{"compound": "AuBa₂BrO₂", "space_group": "R3̄m", "method": "MACE-MPA-0 (machine-learned potential)", "volume of the unit cell (hexagonal axes) [Å³]": 512.0, "number of atoms in the cell": 18}
{"compound": "CaLi₂Rb₂Se₄Zn", "space_group": "C222", "method": "PBEsol", "volume of the unit cell [Å³]": 535.0, "number of formula units Z": 2}
{"compound": "Cs₃FrI₄", "space_group": "Cmmm", "method": "N12", "volume of the unit cell [Å³]": 967.9, "number of formula units Z": 2, "volume per atom [Å³]": 60.49}
{"compound": "Ge₃Y₄Zn", "space_group": "Pmm2", "method": "r2SCAN", "volume of the unit cell [Å³]": 184.5, "number of formula units Z": 1, "volume per atom [Å³]": 23.06}
{"compound": "CsLuO₂", "space_group": "I4̄2d", "method": "r2SCAN", "volume of the unit cell (16 atoms) [Å³]": 361.1, "volume per atom [Å³]": 22.57}
{"compound": "ClISe", "space_group": "P1", "method": "rVV10", "volume of the unit cell (Z = 2) [Å³]": 212.7}
{"compound": "ordered AlP₀.₅As₀.₅", "space_group": "Pmn2₁", "method": "MACE-MPA-0 (machine-learned potential)", "volume of the unit cell [Å³]": 175.6, "number of atoms in the cell": 8}
{"compound": "Bi₃CaO₆", "space_group": "R3̄", "method": "r2SCAN", "volume of the unit cell (hexagonal axes) [Å³]": 963.0, "number of formula units Z": 6}
{"compound": "Ga₂InN₃", "space_group": "Imm2", "method": "PET-OMAD-S (machine-learned potential)", "volume of the unit cell [Å³]": 151.7, "number of formula units Z": 2, "volume per atom [Å³]": 12.64}
{"compound": "YAu2Al", "space_group": "Fm-3m", "method": "r2SCAN", "volume of the unit cell (16 atoms) [Å³]": 312.8}
{"compound": "PoSe₃", "space_group": "Im3̄m", "method": "HSE06", "volume of the unit cell (8 atoms) [Å³]": 202.7}
{"compound": "CNTiZr", "space_group": "P4/mmm", "method": "SevenNet-0 (machine-learned potential)", "volume of the unit cell (4 atoms) [Å³]": 46.02, "volume per atom [Å³]": 11.51}
{"compound": "PdPt₂Zr", "space_group": "Cmcm", "method": "r2SCAN", "volume of the unit cell [Å³]": 260.2, "number of atoms in the cell": 16}
{"compound": "AgRh₂Y₃", "space_group": "P4/mmm", "method": "PET-OMAD-S (machine-learned potential)", "volume of the unit cell [Å³]": 123.2, "number of formula units Z": 1}
{"compound": "MoPt₂Si₃Zr₃", "space_group": "Amm2", "method": "PET-OMat-S (machine-learned potential)", "volume of the unit cell [Å³]": 299.9, "number of formula units Z": 2, "volume per atom [Å³]": 16.66}
{"compound": "BRu₂", "space_group": "Pnnm", "method": "PBE", "volume of the unit cell (6 atoms) [Å³]": 71.22, "volume per atom [Å³]": 11.87}
{"compound": "PdY", "space_group": "Cmcm", "method": "MEAM (force field)", "volume of the unit cell (Z = 4) [Å³]": 173.7}
{"compound": "KHf4Nb2N9", "space_group": "Cmcm", "method": "r2SCAN", "volume of the unit cell (64 atoms) [Å³]": 1004}
{"compound": "Ba₂O₉SrTi₃", "space_group": "P3m1", "method": "rigid-ion Morse (force field)", "remark": "doubtful", "volume of the unit cell (Z = 1) [Å³]": 188.7}
{"compound": "Cl₄Ta", "space_group": "C2/m", "method": "r2SCAN+rVV10", "volume of the unit cell [Å³]": 484.0, "number of formula units Z": 4}
{"compound": "C₃In₂Ti₄", "space_group": "P3̄m1", "method": "r2SCAN", "volume of the unit cell (9 atoms) [Å³]": 124.1}
{"compound": "AlGaP2Te4Se4", "space_group": "P1", "method": "MACE-MPA-0 (machine-learned potential)", "volume of the unit cell [Å³]": 377.3, "number of atoms in the cell": 12, "volume per atom [Å³]": 31.44}
{"compound": "AlAsBSb", "space_group": "R3m", "method": "PBEsol", "volume of the unit cell (hexagonal axes, Z = 3) [Å³]": 247.1}
{"compound": "BaO₄₈Pb₁₄SnTi₁₆", "space_group": "P4mm", "method": "r2SCAN", "volume of the unit cell (80 atoms) [Å³]": 1063}
{"compound": "BrCl₃CsMgRb", "space_group": "I4mm", "method": "r2SCAN", "volume of the unit cell (14 atoms) [Å³]": 441.1}
{"compound": "ordered Rb₀.₅Na₀.₂₅Li₀.₂₅Br", "space_group": "P4mm", "method": "PBEsol", "volume of the unit cell (8 atoms) [Å³]": 265.3}
{"compound": "Al₃Cu", "space_group": "I4/mmm", "method": "PBE", "volume of the unit cell [Å³]": 121.3, "number of atoms in the cell": 8}
{"compound": "Al₂Co₃Nb", "space_group": "P4/mmm", "method": "optB88-vdW", "volume of the unit cell (6 atoms) [Å³]": 74.09}
{"compound": "Al₃Ni", "space_group": "I4/mmm", "method": "PET-MAD-S 1.6 (machine-learned potential)", "volume of the unit cell (Z = 2) [Å³]": 109.2}
{"compound": "Rh", "space_group": "Fm3̄m", "method": "PBE", "volume of the unit cell (4 atoms) [Å³]": 56.31, "volume per atom [Å³]": 14.08}
{"compound": "ordered Mg₂Ge₀.₇₅Si₀.₂₅O₄", "space_group": "P4̄m2", "method": "r2SCAN", "volume of the unit cell (28 atoms) [Å³]": 275.8}
{"compound": "CdMg₂O₃SZn", "space_group": "Pm", "method": "LDA", "volume of the unit cell (Z = 1) [Å³]": 116.1}